Computed values

| crystal | functional | unit-cell volume [Å³] | number of formula units Z |
|---|---|---|---|
| 2H-SiGe | GGA-PBE | 87.56 | 2 |